DFT results

- BiSc2I2(0001) (R-3m): r²SCAN+D4 surface energy σ 0.09 J/m^2
- Ta2CN (P63/mmc), (10-10) surface: r2SCAN surface energy σ 2.64 J/m^2
- WMo2O6 (P42/mnm), (110) surface: r²SCAN+U+rVV10 surface energy σ 1.65 J/m^2
- MgSc2Se4 spinel(1 1 1), terminated by a half layer of Sc, with Mg beneath: r2SCAN surface energy σ 0.76 J/m^2